When Sc2LuAlO6 [P-6m2] is calculated with r2SCAN meta-GGA, the cell volume (Z = 1) is 119.4 Å³ and the volume per atom is 11.94 Å³.
When Mg2CuGaTe4 [I-42m] is calculated with PET-OMAD-S (machine-learned potential), the volume of the unit cell is 480.3 Å³ and the number of formula units Z is 2.